Simulation summary

With r2SCAN+rVV10, we obtain for Y₆Rh₂AuTe₃ (C2/m, #12) (remark: metallic, and in good metals electrons carry most of the heat) a bulk over shear modulus of 2.25, a longitudinal sound speed of 4.00 km/s, a transverse sound speed of 2.11 km/s, a mean sound speed of 2.36 km/s, a Debye temperature of 235 K and a minimum lattice thermal conductivity of 0.51 W/(m K).
Calculations on CaP₂S₆ (C2/c, #15) with DFT (r2SCAN) yield a bulk over shear modulus of 2.33, a longitudinal sound speed of 4.19 km/s, a transverse sound speed of 2.19 km/s, a mean sound speed of 2.45 km/s, a Debye temperature of 253 K and a minimum lattice thermal conductivity of 0.58 W/(m K).
Calculations on Mg₅PtIn (P4/mmm, #123) with DFT (r2SCAN) (remark: metallic, and in good metals electrons carry most of the heat) yield a bulk over shear modulus of 1.75, a longitudinal sound speed of 4.55 km/s, a transverse sound speed of 2.59 km/s, a mean sound speed of 2.88 km/s, a Debye temperature of 311 K and a minimum lattice thermal conductivity of 0.71 W/(m K).
Calculations on CrWF6 (R-3) with r2SCAN+U yield a bulk over shear modulus of 1.28, a longitudinal sound speed of 3.44 km/s, a transverse sound speed of 2.13 km/s, a mean sound speed of 2.35 km/s, a Debye temperature of 298 K and a minimum lattice thermal conductivity of 0.78 W/(m K).
Calculations on alpha-InCl (P213) with r2SCAN+rVV10 yield a bulk over shear modulus of 3.45, a longitudinal sound speed of 2.52 km/s, a transverse sound speed of 1.15 km/s, a mean sound speed of 1.30 km/s, a Debye temperature of 127 K and a minimum lattice thermal conductivity of 0.29 W/(m K).
Calculations on CuGa₂ (Fm3̄m, #225) with DFT (r2SCAN) (remark: metallic, and in good metals electrons carry most of the heat) yield a bulk over shear modulus of 2.54, a longitudinal sound speed of 4.45 km/s, a transverse sound speed of 2.26 km/s, a mean sound speed of 2.54 km/s, a Debye temperature of 301 K and a minimum lattice thermal conductivity of 0.79 W/(m K).
With DFT (r2SCAN), we obtain for Sr₂Pd₅Au₁₂ (R3̄m, #166) (remark: metallic, and in good metals electrons carry most of the heat) a bulk over shear modulus of 3.77, a longitudinal sound speed of 3.44 km/s, a transverse sound speed of 1.52 km/s, a mean sound speed of 1.72 km/s, a Debye temperature of 192 K and a minimum lattice thermal conductivity of 0.51 W/(m K).
With r2SCAN+rVV10, we obtain for K4P3 (Cmcm) a bulk over shear modulus of 1.57, a longitudinal sound speed of 4.42 km/s, a transverse sound speed of 2.59 km/s, a mean sound speed of 2.87 km/s, a Debye temperature of 278 K and a minimum lattice thermal conductivity of 0.56 W/(m K).
Calculations on Y₂ScSn₂ (P4/mbm, #127) with DFT (r2SCAN) (remark: metallic, and in good metals electrons carry most of the heat) yield a bulk over shear modulus of 1.53, a longitudinal sound speed of 4.84 km/s, a transverse sound speed of 2.86 km/s, a mean sound speed of 3.17 km/s, a Debye temperature of 315 K and a minimum lattice thermal conductivity of 0.65 W/(m K).
With DFT (r2SCAN), we obtain for Ba3Sr2Ga2 (C2/m) (remark: metallic, and in good metals electrons carry most of the heat) a bulk over shear modulus of 1.81, a longitudinal sound speed of 2.60 km/s, a transverse sound speed of 1.46 km/s, a mean sound speed of 1.63 km/s, a Debye temperature of 137 K and a minimum lattice thermal conductivity of 0.24 W/(m K).
With r2SCAN+U, we obtain for Mn(PO₄)F (P1̄, #2) a bulk over shear modulus of 1.39, a longitudinal sound speed of 6.64 km/s, a transverse sound speed of 4.02 km/s, a mean sound speed of 4.44 km/s, a Debye temperature of 592 K and a minimum lattice thermal conductivity of 1.6 W/(m K).
With DFT (r2SCAN), we obtain for LaMnCuC (P4/nmm, #129) (remark: metallic, and in good metals electrons carry most of the heat) a bulk over shear modulus of 2.44, a longitudinal sound speed of 4.53 km/s, a transverse sound speed of 2.33 km/s, a mean sound speed of 2.61 km/s, a Debye temperature of 310 K and a minimum lattice thermal conductivity of 0.81 W/(m K).
Calculations on Ti₄MnFe₃ (P4/mmm, #123) with DFT (r2SCAN) (remark: metallic, and in good metals electrons carry most of the heat) yield a bulk over shear modulus of 1.65, a longitudinal sound speed of 6.72 km/s, a transverse sound speed of 3.89 km/s, a mean sound speed of 4.32 km/s, a Debye temperature of 549 K and a minimum lattice thermal conductivity of 1.5 W/(m K).
Calculations on Ba2ZnP2 (Ibam) with r2SCAN+rVV10 yield a bulk over shear modulus of 2.04, a longitudinal sound speed of 4.04 km/s, a transverse sound speed of 2.20 km/s, a mean sound speed of 2.45 km/s, a Debye temperature of 240 K and a minimum lattice thermal conductivity of 0.51 W/(m K).
Calculations on YPdAgSi₂ (I4̄m2, #119) with DFT (r2SCAN) (remark: metallic, and in good metals electrons carry most of the heat) yield a bulk over shear modulus of 2.09, a longitudinal sound speed of 5.51 km/s, a transverse sound speed of 2.98 km/s, a mean sound speed of 3.32 km/s, a Debye temperature of 380 K and a minimum lattice thermal conductivity of 0.94 W/(m K).
With DFT (r2SCAN), we obtain for Co₄NiAl₅ (P4/mmm, #123) (remark: metallic, and in good metals electrons carry most of the heat) a bulk over shear modulus of 1.51, a longitudinal sound speed of 7.37 km/s, a transverse sound speed of 4.37 km/s, a mean sound speed of 4.84 km/s, a Debye temperature of 639 K and a minimum lattice thermal conductivity of 1.8 W/(m K).
Calculations on Tl3ZrSb3S8 (R-3m) with r2SCAN+rVV10 yield a bulk over shear modulus of 1.68, a longitudinal sound speed of 3.78 km/s, a transverse sound speed of 2.18 km/s, a mean sound speed of 2.42 km/s, a Debye temperature of 242 K and a minimum lattice thermal conductivity of 0.51 W/(m K).
With DFT (r2SCAN), we obtain for Ba₃Sn₄Ge₂ (C2/m, #12) (remark: metallic, and in good metals electrons carry most of the heat) a bulk over shear modulus of 1.65, a longitudinal sound speed of 3.56 km/s, a transverse sound speed of 2.06 km/s, a mean sound speed of 2.28 km/s, a Debye temperature of 211 K and a minimum lattice thermal conductivity of 0.41 W/(m K).
Calculations on HfZr3Mn8 (R3m) with DFT (r2SCAN) (remark: metallic, and in good metals electrons carry most of the heat) yield a bulk over shear modulus of 0.98, a longitudinal sound speed of 4.92 km/s, a transverse sound speed of 3.23 km/s, a mean sound speed of 3.54 km/s, a Debye temperature of 415 K and a minimum lattice thermal conductivity of 0.98 W/(m K).
Calculations on GdZn12 (I4/mmm) with DFT (r2SCAN) (remark: metallic, and in good metals electrons carry most of the heat) yield a bulk over shear modulus of 1.50, a longitudinal sound speed of 4.74 km/s, a transverse sound speed of 2.81 km/s, a mean sound speed of 3.12 km/s, a Debye temperature of 375 K and a minimum lattice thermal conductivity of 0.94 W/(m K).
Calculations on Sr3Pd2Si4 (C2/m) with DFT (r2SCAN) (remark: metallic, and in good metals electrons carry most of the heat) yield a bulk over shear modulus of 1.79, a longitudinal sound speed of 5.15 km/s, a transverse sound speed of 2.92 km/s, a mean sound speed of 3.24 km/s, a Debye temperature of 338 K and a minimum lattice thermal conductivity of 0.75 W/(m K).
Calculations on AuCrSe₄ (P2/m, #10) with DFT (r2SCAN) yield a bulk over shear modulus of 1.43, a longitudinal sound speed of 3.49 km/s, a transverse sound speed of 2.10 km/s, a mean sound speed of 2.33 km/s, a Debye temperature of 245 K and a minimum lattice thermal conductivity of 0.53 W/(m K).
Calculations on K₂TeSe₃ (P2₁/c, #14) with r2SCAN+rVV10 yield a bulk over shear modulus of 2.17, a longitudinal sound speed of 2.46 km/s, a transverse sound speed of 1.31 km/s, a mean sound speed of 1.46 km/s, a Debye temperature of 134 K and a minimum lattice thermal conductivity of 0.27 W/(m K).
With r2SCAN+rVV10, we obtain for C₃₀H₂₂N₄O₈ (P1̄, #2) a bulk over shear modulus of 2.45, a longitudinal sound speed of 4.88 km/s, a transverse sound speed of 2.51 km/s, a mean sound speed of 2.81 km/s, a Debye temperature of 398 K and a minimum lattice thermal conductivity of 1.2 W/(m K).